Computed values

crystal	symmetry	method	valence spin splitting [meV]	conduction spin splitting [meV]
C10H4S4	C2221, #20	r2SCAN + SOC	1	1